Calculated properties

IrPbKH$_{6}$ (P3m1) by TASK → hole mass (harmonic mean over directions) 2.954 m_e
Ba2MgAl2As4 (C2/m), (010) surface, 4.0 Å film by PBEsol → surface electron affinity 2.44 eV
Ga$_{2}$ZnCa$_{8}$ (C2/m) by r2SCAN → interband ε2 (0.5 eV) 50, interband ε2 (0.75 eV) 49, interband ε2 (1 eV) 31, interband ε2 (1.25 eV) 25, interband ε2 (1.5 eV) 22, interband ε2 (2 eV) 12
orthorhombic CaTi$_{2}$O$_{4}$(001)/cubic BAs(100) by r2SCAN+rVV10 (remark: this method failed a lab check: work of separation) → work of separation 1.80 J/m²
KGdNb6Cl18 (R3) by r2SCAN+rVV10 → energy above hull 0.0 meV/atom, cohesive energy 4.52 eV/atom, density 3.68 g/cm³
PuTh$_{2}$Sr$_{3}$As$_{6}$ (C2/m) by r2SCAN+rVV10 → electrons per atom (filled shells, As 4s) 1.6, band centre from the valence band top (filled shells, As 4s) -9.45 eV, electrons per atom (filled shells, As 4p) 4.1, band centre from the valence band top (filled shells, As 4p) -1.41 eV
V$_{2}$WTaC$_{4}$ (C2/m), on the lattice of ZrWV2C4 by r2SCAN (remark: doubtful: the average over energy may be far from the value at the Fermi level itself, and can even change the other way) → density of states within about 0.2 eV of the Fermi level 0.443 states/eV per atom
BaCdSbF (P4/nmm) by r2SCAN+rVV10 → mean on site force constant (Ba) 79 N/m, mean on site force constant (Cd) 63 N/m, mean on site force constant (Sb) 91 N/m, mean on site force constant (F) 51 N/m
RhRuScGe (F$\bar{4}$3m), recoil-free γ-ray resonance absorption by ruthenium-99 by r2SCAN → isomer shift against Ru metal (Ru) -0.64 mm/s, quadrupole coupling (Ru) 0.00 mm/s
Al$_{3}$Ca$_{3}$N$_{5}$ (P$\bar{1}$) by r2SCAN → bulk over shear modulus 1.90, longitudinal sound speed 8.20 km/s, transverse sound speed 4.56 km/s, mean sound speed 5.08 km/s, Debye temperature 640 K, minimum lattice thermal conductivity 1.7 W/(m K)
AuAgS$_{2}$ (P2$_{1}$/c) by r2SCAN → mean Bader basin volume (Ag) 20.4 Å³, mean Bader basin volume (Au) 20.5 Å³, mean Bader basin volume (S) 21.0 Å³
BaGe$_{2}$P$_{2}$ (P4$_{2}$mc) by r2SCAN+rVV10 → formation energy -0.64 eV/atom
Pt$_{4}$LaP$_{6}$ (C2/c) by r2SCAN → plasma frequency 2.28 eV, rms Fermi velocity 3.29 ×10⁵ m/s, resistivity times mean free path 36.4 ×10⁻¹⁶ Ω m², lowest plasma frequency 1.77 eV, highest plasma frequency 2.99 eV, resistivity times mean free path along best axis 26.2 ×10⁻¹⁶ Ω m²
CuHfSiP (P4/nmm) by GAM → density of states within about 0.2 eV of the Fermi level 0.156 states/eV per atom, shear modulus (Hill average) 129.9 GPa, Young's modulus (Hill average) 307.8 GPa, elastic constant C11 310.1 GPa, elastic constant C12 131.2 GPa, elastic constant C13 91.80 GPa
amorphous Ta73Ti19Zr8 oxide by r2SCAN+rVV10 (remark: a learned potential made the glass; this method failed its lab check; its conductivities tend to be low) → Allen-Feldman thermal conductivity (600 K) 0.857 W/(m K)
Zr2ZnAl3 (R-3m) by r2SCAN+rVV10 → bulk modulus 123 GPa